r2SCAN run on rhombohedral Co₃NiTi₄ in R3̄m finished: plasma frequency = 3.29 eV, rms Fermi velocity = 2.97 ×10⁵ m/s, resistivity times mean free path = 14.7 ×10⁻¹⁶ Ω m², lowest plasma frequency = 3.25 eV, highest plasma frequency = 3.37 eV, resistivity times mean free path along best axis = 14.7 ×10⁻¹⁶ Ω m²
BLYP run on δ-AuSn, uniaxial strain ∥ [0001]: +1% finished: density of states within about 0.2 eV of the Fermi level = 0.392 states/eV per atom, mean Fermi velocity = 10.52 10⁵ m/s, energy relative to the unstrained cell = 0.307 meV/atom, uniaxial stress, positive in tension = 0.507 GPa
HSE06 run on Mg2Mo3O8 in P63mc, Mo vacancy finished: transition level above valence band (+2/+1) = 0.73 eV, transition level below conduction band (+2/+1) = 2.25 eV, transition level above valence band (+1/0) = 1.12 eV, transition level below conduction band (+1/0) = 1.86 eV, transition level above valence band (0/-1) = 1.75 eV, transition level below conduction band (0/-1) = 1.23 eV
r2SCAN+U run on SrCr2O4 in Pmmn, at 300 K finished: median speed (heat carriers along the worst direction) = 2.8 km/s, median lifetime (heat carriers along the worst direction) = 14 ps
r2SCAN+rVV10 run on Tl6SCl4 in P4/mnc finished: shear modulus = 10.4 GPa, Young's modulus = 27.1 GPa, Poisson ratio = 0.30, density = 7.34 g/cm³, hydrostatic bulk modulus = 22.6 GPa, universal anisotropy index = 0.52
r2SCAN run on TeO1.875S0.125 in P41212, random alloy finished: volume = 16.0 Å³/atom
r2SCAN with HSE06 band edges run on trigonal BaCu₂GeS₄ in P3₁21, F-for-S substitution (FS), Wyck. 6c, x/a = 0.05, y/b = 0.53, z/c = 0.05 finished: transition level above valence band (+1/-1) = 1.29 eV, transition level below conduction band (+1/-1) = 1.10 eV
r2SCAN shifted to the HSE06 gap run on trigonal AsCdF₆K in P312 finished: refractive index at long wavelengths = 1.55, electronic permittivity = 2.41, refractive index at 589 nm = 1.58, birefringence at long wavelengths = 0.045, birefringence at 589 nm = 0.049, Abbe number = 35
r2SCAN run on hexagonal AuInPd₆ in P6̄m2 finished: permittivity at 633 nm (ε1) = -8.4, permittivity at 633 nm (ε2) = 17
HSE06 run on Te2O5 in P21, (102) surface, ending in O (out of TeO) over Te (out of TeO), O (out of 3 O), O (out of TeO), Te (out of TeO), 2 O (out of 3 O), O (out of TeO), Te (out of TeO) and 3 O, from the bulk band edges finished: surface ionization energy = 8.30 eV
r2SCAN with HSE06 band edges run on Be2Si2AsP3 in C2, Nb on Si's site finished: zero phonon line (electron capture at charge +1) = 1.04 eV, relaxation energy (electron capture at charge +1) = 0.09 eV, emission peak if radiative (electron capture at charge +1) = 0.95 eV, emission width at 300 K (electron capture at charge +1) = 0.16 eV
r2SCAN run on tetragonal AgAu₅Zn₈ in I4̄ finished: states at the Fermi level per eV per atom of its element (Ag 4d) = 0.026, states at the Fermi level per eV per atom of its element (Au 5d) = 0.056, states at the Fermi level per eV per atom of its element (Zn 3d) = 0.005
r2SCAN run on Sr4Al6O12Se in I-43m finished: highest polar longitudinal frequency = 929 cm-1
HSE06 run on tetragonal AuKTe₂ in P4/mbm, (100) surface, d_slab = 4.0 Å finished: surface ionization energy = 5.50 eV
r2SCAN run on trigonal BiCl₃S₃ in P3̄ finished: formation energy = -0.62 eV/atom
HISS run on NaBTiO4 in I-4 (remark: doubtful) finished: hole mass (harmonic mean over directions) = 3.430 m_e